Simulation summary

DFT-r2SCAN run on Sc2Mn2Ni15 (R-3m) finished: m(Sc) = -0.16 Bohr magnetons, m(Mn) = 3.66 Bohr magnetons
r²SCAN+U run on AcGaNpO6 (P312) finished: m(Np) = 1.07 Bohr magnetons, m(O) = -0.05 Bohr magnetons
r²SCAN+U+rVV10 run on RbCdTiCl6 (Cc) finished: m(Ti) = 0.84 Bohr magnetons
DFT-r2SCAN run on TiNiPt3 (C2/m) finished: m(Ti) = -0.09 Bohr magnetons, m(Ni) = 0.68 Bohr magnetons